First-principles data

When intermetallic BaAu$_{3}$In$_{4}$ in No. 123 is calculated with r2SCAN, the theoretical electronic band gap E$_{g}$ with SOC included is 0.00 eV.

When the strontium nickel rhodium antimonide Sr$_{2}$NiRh$_{3}$Sb$_{4}$ in No. 115 is calculated with r2SCAN, the theoretical electronic band gap E$_{g}$ with SOC included is 0.00 eV.